Compound & Symmetry & Theory & Remark & Result \\
\hline
InSbTe3 & R3m & PBE+D3(BJ) & - & volume of the conventional unit cell (hexagonal axes) 462.7 Å³; number of atoms in the cell 15 \\
AcB$_3$Ca$_4$O$_{10}$ & Cm, No. 8 & DFT-r2SCAN & - & cell volume 476.3 Å³; number of atoms in the cell 36 \\
ZrTi3Se8 & R-3m & rVV10 & - & unit cell volume (hexagonal axes) 867.1 Å³; number of formula units Z 3; volume per atom 24.09 Å³ \\
Sc3CoAl3Ge2 & P-62m & DFT-PBEsol & - & conventional cell volume 148.4 Å³; number of atoms in the cell 9 \\
BePb$_3$S$_4$ & I$\bar{4}$2m, No. 121 & DFT-r2SCAN & - & unit cell volume 460.2 Å³; number of formula units Z 2; volume per atom 28.76 Å³ \\
C$_2$SiW & P3m1, No. 156 & PET-OMat-S (machine-learned potential) & - & unit cell volume 140.2 Å³; number of atoms in the cell 12 \\
Cu$_3$FrS$_2$ & P$\bar{3}$m1, No. 164 & vdW-DF2 & doubtful: it relaxed to a cell whose proportions differ from the given one's by over 8% & cell volume 185.0 Å³; number of formula units Z 1; volume per atom 30.84 Å³ \\
PdRu & P4/mmm, No. 123 & DFT-PBE & - & cell volume (2 atoms) 28.94 Å³; volume per atom 14.47 Å³ \\
Bi$_5$O$_{12}$Zr$_2$ & C2/m, No. 12 & DFT-r2SCAN & - & unit cell volume 584.4 Å³; number of formula units Z 2; volume per atom 15.38 Å³ \\
delta-Al$_3$Ni$_2$ & P$\bar{3}$m1, No. 164 & DFT-HSE06 & - & conventional cell volume (Z = 1) 67.52 Å³ \\
γ-AgI & - & PET-OMAD-S (machine-learned potential) & - & volume of the conventional unit cell 270.0 Å³; number of formula units Z 4; volume per atom 33.75 Å³ \\
AlInN$_2$ & R$\bar{3}$m, No. 166 & DFT-PBEsol & - & unit cell volume (hexagonal axes) 125.1 Å³; number of formula units Z 3 \\
Co$_7$Cu & Imm2, No. 44 & EAM (force field) & - & unit-cell volume 179.3 Å³; number of formula units Z 2; volume per atom 11.21 Å³ \\
TaCo2P2 & P-3m1 & optB86b-vdW & - & cell volume (5 atoms) 65.49 Å³; volume per atom 13.10 Å³ \\
inverse perovskite InLu$_3$N & - & DFT-PBEsol & - & unit-cell volume 98.41 Å³; number of formula units Z 1 \\
Sn2GeSTe2 & Cm & PET-OMat-S (machine-learned potential) & - & unit-cell volume (Z = 2) 348.4 Å³ \\